Mn2GeO4 (manganese orthogermanate) in P-42m | r2SCAN | magnetic moment: 0.00 μB per atom
AlLiO4Si in I-4 | SCAN+rVV10 (remark: doubtful) | hole mass (harmonic mean over directions): 5.354 m_e